First-principles data

1. KPbSe2Tl (C2/m, #12): r2SCAN+rVV10 formation energy -0.7 eV per atom